TlGaF6 in R-3 | SevenNet-l3i5 (machine-learned potential) | volume of the unit cell (hexagonal axes, Z = 3) 354.4 Å³
NiPd3Si8 in Pm-3m | HSE06 | volume of the unit cell 182.0 Å³ | number of atoms in the cell 12
ZnAl2GeSe6 in P-31m | r²SCAN+rVV10 | volume of the unit cell (Z = 1) 212.9 Å³
GaBO3 in C2/m | r2SCAN | volume of the unit cell (Z = 4) 162.8 Å³
calcium chloride (CaCl2) in Fm-3m | SCAN | volume of the unit cell (Z = 4) 297.5 Å³
La4MgZn3 in Im-3m | PBE | volume of the unit cell 442.7 Å³ | number of atoms in the cell 16
RePt8 in I4/mmm | HSE06 | volume of the unit cell (Z = 2) 270.7 Å³
Pt2Cu2Ga in R-3m | r²SCAN+rVV10 | volume of the unit cell (hexagonal axes) 205.5 Å³ | number of atoms in the cell 15
fluorite-type silicon dioxide | PBEsol | volume of the unit cell (Z = 4) 94.02 Å³ | volume per atom 7.835 Å³
ScMn2O4 in Imma | PBE+U | volume of the unit cell (Z = 4) 342.2 Å³ | volume per atom 12.22 Å³
K5AuO2I2 in Pbam | WC | volume of the unit cell 545.7 Å³ | number of formula units Z 2
Gd4O4Se3 in Amm2 | r2SCAN | volume of the unit cell 410.5 Å³ | number of formula units Z 2
oP10-chromium tetraboride | PBEsol | volume of the unit cell (Z = 2) 72.17 Å³
PuPt5 in R3m | PET-OMat-S (machine-learned potential) | volume of the unit cell (hexagonal axes, Z = 3) 319.5 Å³ | volume per atom 17.75 Å³
Ti2CuIn in P4/mmm | PBEsol | volume of the unit cell 64.13 Å³ | number of atoms in the cell 4
SiCO4 in P2_1 | PBEsol | volume of the unit cell 118.7 Å³ | number of formula units Z 2
Ba2SrPt3Sb3 in R32 | r2SCAN | volume of the unit cell (hexagonal axes, 27 atoms) 782.7 Å³
silver tantalate (AgTaO3) in R-3c | revTPSS | volume of the unit cell (hexagonal axes) 365.6 Å³ | number of atoms in the cell 30
Pb2(VO)3(SeO3)5 in Pnma | PBE+U | volume of the unit cell (Z = 4) 1753 Å³
Hf2CrSi2 in P4/mbm | SevenNet-0 (machine-learned potential) | volume of the unit cell (Z = 2) 161.1 Å³
Si2CSn in Fmm2 | optB88-vdW | volume of the unit cell 312.1 Å³ | number of atoms in the cell 16 | volume per atom 19.51 Å³
TiPt3S6Te2 in P3m1 | rVV10 | volume of the unit cell (Z = 1) 256.4 Å³
RbAgMgSnO4 in P21/c | r2SCAN | volume of the unit cell 445.4 Å³ | number of atoms in the cell 32
AuCoSe2 in P6_3/mmc | PET-MAD-S 1.6 (machine-learned potential) | volume of the unit cell (Z = 2) 154.9 Å³
titanium digermanide (TiGe2) in I4/mmm | r²SCAN+SOC | volume of the unit cell 96.37 Å³ | number of atoms in the cell 6
Mn3GaAl2 in Cmmm | r2SCAN | volume of the unit cell 167.4 Å³ | number of formula units Z 2
CaMg5Sb4 in I-4m2 | r²SCAN+rVV10 | volume of the unit cell (Z = 2) 571.6 Å³
TiRu3 in Pm-3m | WC | volume of the unit cell (Z = 1) 55.90 Å³ | volume per atom 13.97 Å³
AgAl3 in C2/m | EAM (force field) | volume of the unit cell (Z = 2) 133.3 Å³
Cu3Sn in I4/mmm | PBEsol | volume of the unit cell (8 atoms) 110.3 Å³
Zn2AlBiO6 in R3 | PBEsol | volume of the unit cell (hexagonal axes, 30 atoms) 325.1 Å³
Bi3N5 in Imm2 | PET-OMat-S (machine-learned potential) | volume of the unit cell 248.8 Å³ | number of formula units Z 2 | volume per atom 15.55 Å³